Computed values

Within r2SCAN+rVV10, the TiSi2(021) (Cmcm)/La2SiO5(100) interface is found to have a shortest distance across of 1.77 Å and an interface dipole of 2.91 eV. Au1 Cu4 Er1 in F-43m was studied in HSE06 hybrid DFT, where its net magnetic moment equals 0.58 μB/atom. Within r2SCAN+rVV10, Al1 S4 Th1 Tl1 in P2_1/m is found to have a field gradient Vzz (Tl) of 5.28 ×10²¹ V/m², a field gradient's asymmetry (Tl) of 0.62, a field gradient Vzz (Al) of -1.48 ×10²¹ V/m², a field gradient's asymmetry (Al) of 0.10, a quadrupole coupling size (Al) of 5.26 MHz and a highest NQR line (Al) of 1.57 MHz. The point defect Si_Ge (site 1 of 2) in Ge1 S2 in Fdd2 (1-in-12 replacement) was studied in r2SCAN meta-GGA, where its substitution energy equals -1.02 eV. Am1 Co1 Cs1 S3 in Cmcm was studied in r2SCAN+rVV10, where its nearest neighbours (Co–S) equals 2.27 Å, its nearest neighbours (Am–S) equals 2.74 Å and its nearest neighbours (Cs–S) equals 3.47 Å. Within r2SCAN meta-GGA, RaY2F8 in C2/m is found to have a lattice thermal conductivity in its best direction at 300 K by the Boltzmann equation in r2SCAN of 3.43 W/(m K). Within r2SCAN meta-GGA, Al2 O1 Y4 in I4/mmm is found to have a volume of 24.1 Å³/atom. Cu1 Ga1 Ni3 Ta1 Zn2 in P4/nmm was studied in r2SCAN meta-GGA, where its volume equals 12.6 Å³/atom.